1. Ru3Ti2Sb2 (R3m, No. 160): GGA-PBEsol unit cell volume (hexagonal axes) 346.9 Å³, number of atoms in the cell 21
2. Zn3MgTe4 (I-42m, No. 121): r2SCAN+rVV10 unit cell volume 471.4 Å³, number of formula units Z 2, volume per atom 29.46 Å³
3. NbMn4Ir (F-43m): r²SCAN unit cell volume 330.5 Å³, number of formula units Z 4
4. Mg3SeTe2 (Cm, No. 8): GGA-PBEsol (remark: doubtful: it relaxed to a cell whose proportions differ from the given one's by over 8%) unit cell volume 369.4 Å³, number of atoms in the cell 12, volume per atom 30.78 Å³